First-principles data

monoclinic KNiOs2O8 (C2/m), 189Os Mössbauer spectrum / r²SCAN / Os Mössbauer isomer shift with respect to the ¹⁸⁹Ir source: -1.67 mm/s
tetragonal Rb2OsBr6 (I4/mmm), 189Os Mössbauer spectrum / r²SCAN+rVV10 / Os Mössbauer isomer shift with respect to the ¹⁸⁹Ir source: 1.02 mm/s
orthorhombic K2SrOsO5 (Immm), 189Os Mössbauer spectrum / r²SCAN / Os Mössbauer isomer shift with respect to the ¹⁸⁹Ir source: -0.97 mm/s
tetragonal Sc2OsGa (P4/mmm), 189Os Mössbauer spectrum / r²SCAN / Os Mössbauer isomer shift with respect to the ¹⁸⁹Ir source: -0.98 mm/s